According to r2SCAN+rVV10, PrNdCl3 [C2/m] has a cell volume V (20 atoms) of 577.0 Å³. At the DFT-PBEsol level, Ga5Tl3C6 [Pm, #6] shows a volume of the conventional unit cell of 214.1 Å³ and a number of atoms in the cell of 14. At the DFT-r2SCAN level, ThCaSe2 [R-3m, #166] shows a cell volume V (hexagonal axes) of 310.0 Å³ and a number of formula units Z of 3. At the r2SCAN+rVV10 level, wurtzite ZnS [P6_3mc, #186] shows a unit cell volume (4 atoms) of 77.52 Å³. At the r2SCAN+rVV10 level, 3R-CuLaO2 shows a unit-cell volume (hexagonal axes, 12 atoms) of 215.0 Å³ and a volume per atom of 17.92 Å³. According to r2SCAN+rVV10, BiY4Se3 [Pm-3m, #221] has a volume of the conventional unit cell of 205.5 Å³ and a number of formula units Z of 1. At the PET-OMat-S (machine-learned potential) level, VTaS5 [Pm, #6] shows a unit-cell volume (Z = 1) of 157.1 Å³ and a volume per atom of 22.45 Å³. At the DFT-r2SCAN level, SnHf3CGe3 [P3m1] shows a conventional cell volume of 198.2 Å³ and a number of formula units Z of 1. At the SevenNet-l3i5 (machine-learned potential) level, Sn2Ge5Se3Te4 [Cm, #8] shows a unit-cell volume (Z = 2) of 797.3 Å³ and a volume per atom of 28.48 Å³. At the DFT-PBEsol level, Sn2O [P-3m1] shows a conventional cell volume of 56.46 Å³ and a number of formula units Z of 1. According to MACE-MPA-0 (machine-learned potential), ordered Al0.5In0.5P0.75As0.25 [P3m1, #156] has a unit cell volume (8 atoms) of 193.9 Å³. According to DFT (LDA), AuCu3-type In3Y has a unit cell volume of 92.13 Å³ and a number of formula units Z of 1. At the SevenNet-0 (machine-learned potential) level, Pb11SnAgCuNi6 [Pm, #6] shows a volume of the conventional unit cell of 455.2 Å³, a number of formula units Z of 1 and a volume per atom of 22.76 Å³. At the PET-MAD-S 1.6 (machine-learned potential) level, PdSr3La [I4mm, #107] shows a cell volume (10 atoms) of 433.7 Å³. At the DFT-PBEsol level, AlZnNi4Hf2 [P-3m1, #164] shows a volume of the conventional unit cell (Z = 1) of 111.6 Å³. According to PET-OMat-S (machine-learned potential), MgCdS2 [P3m1] has a unit-cell volume of 98.46 Å³, a number of formula units Z of 1 and a volume per atom of 24.61 Å³. According to PET-MAD-S 1.6 (machine-learned potential), AlTa5C6 [Pmmm, #47] has a unit cell volume of 130.4 Å³ and a number of atoms in the cell of 12. At the r2SCAN+rVV10 level, MoYLaO6 [Aea2, #41] shows a volume of the conventional unit cell (Z = 4) of 494.6 Å³. At the r2SCAN+rVV10 level, NiB [P2_1/m, #11] shows a unit cell volume of 31.40 Å³ and a number of atoms in the cell of 4. According to DFT-r2SCAN, Be2IrRh [Fm-3m, #225] has a cell volume V (Z = 4) of 170.9 Å³. At the MACE-MPA-0 (machine-learned potential) level, Ag2CoSn [F-43m] shows a cell volume V (16 atoms) of 270.1 Å³. According to DFT-r2SCAN, IrRhCoNb [Pmmm, #47] has a conventional cell volume of 56.00 Å³ and a number of formula units Z of 1. At the DFT-r2SCAN level, In8Ca3 [C2/m, #12] shows a volume of the unit cell (22 atoms) of 598.4 Å³ and a volume per atom of 27.20 Å³. At the DFT-PBEsol level, Zr2LaKO6 [Amm2, #38] shows a unit cell volume (Z = 2) of 278.6 Å³. At the DFT-r2SCAN level, ScB [P3m1, #156] shows a volume of the unit cell (Z = 3) of 85.20 Å³. According to DFT-r2SCAN, PdMnMg [P4/nmm, #129] has a volume of the conventional unit cell (Z = 4) of 190.6 Å³ and a volume per atom of 15.88 Å³. According to DFT-r2SCAN, W2Ta2GeSi7 [Imm2, #44] has a conventional cell volume of 339.5 Å³, a number of formula units Z of 2 and a volume per atom of 14.15 Å³. According to DFT-PBEsol, WN [P6_3mc, #186] has a unit cell volume (Z = 2) of 46.38 Å³. According to DFT-r2SCAN, CaY2Pd [P4/mmm] has a unit cell volume of 118.6 Å³ and a number of formula units Z of 1. According to DFT-r2SCAN, VMnZn3N4 [P1, #1] has a volume of the unit cell (Z = 8) of 830.2 Å³. At the DFT-PBE level, Ga4InAlP3As3 [P1, #1] shows a unit-cell volume of 279.6 Å³ and a number of formula units Z of 1. At the DFT-PBEsol level, Au3CaSr2Si6 [C2/m, #12] shows a unit-cell volume of 496.4 Å³ and a number of atoms in the cell of 24.